Calculations on zinc-blende aluminum antimonide (110) on orthorhombic platinum dioxide (010) with r2SCAN+rVV10 yield a work of separation W<sub>sep</sub> of 3.70 J/m^2, a shortest nearest-neighbor distance across the interface of 1.77 Å and an interface dipole potential step ΔV of -2.07 eV.

With r2SCAN+rVV10, we obtain for antimony(0001) in contact with tantalum pentoxide (100) (B-type pentoxide type) (remark: this method failed a lab check: a work of adhesion's change between two substrates) a work of separation W<sub>sep</sub> of 0.31 J/m^2 and an adhesion energy W<sub>ad</sub> (capped at twice the metal's surface energy) of 0.31 J/m^2.

Calculations on hexagonal vanadium aluminum carbide (0001) on orthorhombic tantalum(V) nitride (110) with r2SCAN+rVV10 (remark: this method failed a lab check: work of separation) yield a work of separation W<sub>sep</sub> of 3.36 J/m^2.

With r2SCAN+rVV10, we obtain for hexagonal Ta<sub>4</sub>AlC<sub>3</sub>(0001) on cubic calcium selenide (100) (remark: this method failed a lab check: work of separation) a work of separation W<sub>sep</sub> of 1.26 J/m^2.

Calculations on hexagonal tantalum diboride (10-11) on A15 Nb<sub>3</sub>Au(110) with r2SCAN+rVV10 yield a work of separation W<sub>sep</sub> of 4.22 J/m^2, a shortest nearest-neighbor distance across the interface of 2.17 Å and a contact potential difference (CPD) of 0.401 eV.

With r2SCAN+rVV10, we obtain for trigonal Co<sub>2</sub>AlSi<sub>2</sub>(11-20) on rock-salt magnesium oxide (100), fit 2 (remark: this method failed a lab check: work of separation) a work of separation W<sub>sep</sub> of 0.686 J/m^2.

Calculations on cubic LaMg(110) on cubic lanthanum aluminate (110) with r2SCAN+rVV10 (remark: this method failed a lab check: work of separation) yield a work of separation W<sub>sep</sub> of 2.37 J/m^2.

Calculations on fcc copper(110) on rhombohedral lanthanum aluminate (10-14), fit 2 with r2SCAN+rVV10 (remark: this method failed a lab check: work of separation) yield a work of separation W<sub>sep</sub> of 1.09 J/m^2.

Calculations on ferroelectric orthorhombic hafnium oxide (100) on orthorhombic calcium manganite (010) with r2SCAN+rVV10 yield a work of separation W<sub>sep</sub> of 2.70 J/m^2, a shortest nearest-neighbor distance across the interface of 1.87 Å and an interface dipole potential step ΔV of -1.04 eV.

With r2SCAN+rVV10, we obtain for orthorhombic platinum silicide (101) on cubic lanthanum oxide (110) (remark: this method failed a lab check: work of separation) a work of separation W<sub>sep</sub> of 1.23 J/m^2.

With r2SCAN+rVV10, we obtain for cubic Pd<sub>3</sub>Sn(100) on tetragonal sodium octafluoroprotactinate(V) (001) (remark: this method failed a lab check: work of separation) a work of separation W<sub>sep</sub> of 0.457 J/m^2.

Calculations on indium(101) in contact with ditungsten boride (101) (CuAl2 type) with r2SCAN+rVV10 yield a work of separation W<sub>sep</sub> of 2.88 J/m^2, an adhesion energy W<sub>ad</sub> (capped at twice the metal's surface energy) of 1.03 J/m^2, a Young contact angle θ<sub>Y</sub> of 0 deg and an interlayer distance at the interface of 1.99 Å.

Calculations on I4/mmm TiGa3(001) on P63/mmc PtSn(10-10) with r2SCAN+rVV10 yield a work of separation W<sub>sep</sub> of 2.02 J/m^2, a shortest nearest-neighbor distance across the interface of 2.56 Å and a contact potential difference (CPD) of -0.349 eV.

With r2SCAN+rVV10, we obtain for cubic zinc sulfide (110) on tetragonal BST50(100) [perovskite (110)] a work of separation W<sub>sep</sub> of 0.983 J/m^2, a shortest nearest-neighbor distance across the interface of 2.02 Å and an interface dipole potential step ΔV of 1.83 eV.

Calculations on copper(001) in contact with magnesium oxide (001) (rock salt type) with r2SCAN+rVV10 (remark: this method failed a lab check: a work of adhesion's change between two substrates) yield a work of separation W<sub>sep</sub> of 0.760 J/m^2, an adhesion energy W<sub>ad</sub> (capped at twice the metal's surface energy) of 0.763 J/m^2 and a Young contact angle θ<sub>Y</sub> of 128 deg. Experimentally, Cu on MgO has a work of adhesion of 0.63 J/m² (liquid metal containing dissolved oxygen).

With r2SCAN+rVV10, we obtain for I41/a BaWO4(001) on Fd-3m Ge(100) a work of separation W<sub>sep</sub> of 0.645 J/m^2, a shortest nearest-neighbor distance across the interface of 2.01 Å and an interface dipole potential step ΔV of -1.31 eV.

Calculations on Fm-3m Rh(100) on I-42d AgGaS2(101) with r2SCAN+rVV10 (remark: this method failed a lab check: work of separation) yield a work of separation W<sub>sep</sub> of 2.44 J/m^2.

Calculations on fcc platinum(111) on trigonal lanthanum oxysulfide (0001), fit 3 with r2SCAN+rVV10 (remark: this method failed a lab check: work of separation) yield a work of separation W<sub>sep</sub> of 1.40 J/m^2.

With r2SCAN+rVV10, we obtain for bcc tantalum(110) on monoclinic magnesium tungstate (010) (remark: this method failed a lab check: work of separation) a work of separation W<sub>sep</sub> of 1.68 J/m^2.

With r2SCAN+rVV10, we obtain for Al3Sc(111) on Ta2Si(101) (CuAl2 structure) a work of separation W<sub>sep</sub> of 3.28 J/m^2, an adhesion energy W<sub>ad</sub> (capped at twice the metal's surface energy) of 3.00 J/m^2, a Young contact angle θ<sub>Y</sub> of 0 deg and an interlayer distance at the interface of 1.98 Å.

With r2SCAN+rVV10, we obtain for perovskite gadolinium scandate (001) on cubic boron arsenide (110) a work of separation W<sub>sep</sub> of 2.40 J/m^2, a shortest nearest-neighbor distance across the interface of 1.43 Å and an interface dipole potential step ΔV of -3.38 eV.

Calculations on Pmn21 Cu2HgSiS4(010) on Fm-3m PbS(111) with r2SCAN+rVV10 yield a work of separation W<sub>sep</sub> of 0.24 J/m^2, a shortest nearest-neighbor distance across the interface of 3.18 Å and an interface dipole potential step ΔV of 0.35 eV.

With r2SCAN+rVV10, we obtain for Fd-3m MgCu2(111) on Fm-3m BaF2(111) (remark: this method failed a lab check: work of separation) a work of separation W<sub>sep</sub> of 0.54 J/m^2.

With r2SCAN+rVV10, we obtain for MAX-phase Zr<sub>2</sub>InN(0001) on fcc copper(111) a work of separation W<sub>sep</sub> of 4.08 J/m^2, a shortest nearest-neighbor distance across the interface of 2.56 Å and a contact potential difference (CPD) of -0.325 eV.